First-principles data

trigonal Li₂BaSrBi₂ (space group #164)
functional: DFT-r2SCAN
mass density: 5.77 g/cc
energy above the lowest-energy combination of other phases: 2 meV atom⁻¹
cohesive energy per atom: 2.94 eV per atom

orthorhombic Ge₂SCl₂ (space group #63), start: r²SCAN
functional: derived from G0W0 from r2SCAN
theoretical absolute deviation of the G₀W₀ quasiparticle gap from 1.7 eV: 0.00 eV

cubic Pt₂Be (space group #225), (110)-oriented surface
functional: DFT-PBE
surface energy γ: 1.80 J/m²

orthorhombic CoNiGeSi (space group #26)
functional: MACE-MPA-0 (machine-learned potential)
remark: without LO-TO splitting
ω_max(Γ): 344 1/cm